Computed values

Task: estimate the r2SCAN result for rhombohedral CdH12TeO9 (No. 146).
Answer: volume 9 Å3/atom

Q: What does r2SCAN give for orthorhombic Mn4RuAl5 (No. 47)?
A: The shear modulus μ is 84 GPa and the E is 200 GPa.

Task: estimate the r2SCAN result for cubic Nd2Ga7 (No. 225).
Answer: formation energy from the elements -0.5 eV/atom

Q: What does r2SCAN give for a neutral Ir monovacancy in Cu3Au-type TaIr3 (Ir-rich)?
A: The unrelaxed formation energy E_f is 3.40 eV and the change in total magnetic moment is 0.0 μ_B.

Task: estimate the r2SCAN result for La2Co2Sn (C2/c).
Answer: shear modulus μ 30.2 GPa, E 77.4 GPa, ν 0.28, mass density 7.42 g/cm3, bulk modulus (K) 58.4 GPa and universal anisotropic index 0.12

Task: estimate the r2SCAN result for tetragonal BaPdCuSb2 (No. 129).
Answer: imaginary dielectric function ε2 (interband only) at 3 eV 12 and imaginary dielectric function ε2 (interband only) at 5 eV 7.8

Q: What does r2SCAN give for LaAgSn2 (P4/nmm)?
A: The lanthanum 5d occupation number per atom is 2.3, the EF-referenced center of mass of the occupied La 5d partial DOS is -2.02 eV, the lanthanum 4f occupation number per atom is 0.1, the EF-referenced center of mass of the occupied La 4f partial DOS is -1.47 eV, the silver 4d occupation number per atom is 9.8 and the EF-referenced center of mass of the occupied Ag 4d partial DOS is -4.97 eV.

Q: What does r2SCAN+rVV10 give for monoclinic Cs4N2Br3 (No. 15)?
A: The mean net atomic charge of Cs from Bader analysis is 0.83 e, the mean net atomic charge of N from Bader analysis is -0.40 e and the mean net atomic charge of Br from Bader analysis is -0.84 e.

Q: What does r2SCAN+U give for InMoO4 (C2/c)?
A: The energy above the ground-state hull is 42 meV/atom and the mass density is 6.61 g/cm3.

Q: What does r2SCAN give for rhombohedral NiCu4 (No. 166)?
A: The optical reflectivity R at 450 nm is 59 %, the optical reflectivity R at 550 nm is 65 %, the optical reflectivity R at 633 nm is 69 % and the optical reflectivity R at 650 nm is 70 %.

Q: What does G0W0 and the Bethe-Salpeter equation, for the lowest exciton, which may be dark or indirect give for cubic perovskite caesium calcium chloride (on the r2SCAN+rVV10 structure) (remark: estimated for the indirect exciton, with the direct one at 7.95 eV)?
A: The calculated optical band gap is 7.74 eV.

Task: estimate the mBEEF result for CrF6 (R-3) (+0.75% biaxial strain in the (11-20) plane).
Answer: calculated VBM–CBM gap 1.9 eV

Task: estimate the r2SCAN result for cubic CrIr3 (No. 221).
Answer: mean phonon frequency ⟨ω⟩ for Cr atoms 229 cm⁻¹ and mean phonon frequency ⟨ω⟩ for Ir atoms 145 cm⁻¹

Q: What does HISS+SOC give for tetragonal TaAlN (No. 129)?
A: The volume is 13 Å3/atom.

Task: estimate the r2SCAN+U result for triclinic PbFe2(SeO3)4 (No. 1).
Answer: lead 6s occupation number per atom 1.9, centre of gravity of the occupied Pb 6s states with respect to the top of the valence band -5.63 eV, lead 6p occupation number per atom 0.8, centre of gravity of the occupied Pb 6p states with respect to the top of the valence band -3.17 eV, iron 3d occupation number per atom 5.6 and centre of gravity of the occupied Fe 3d states with respect to the top of the valence band -6.01 eV

Task: estimate the r2SCAN+SOC result for trigonal Gd2GeI2 (No. 164).
Answer: orbital contribution to the Gd magnetic moment with spins oriented along the a axis 0.008 μ_B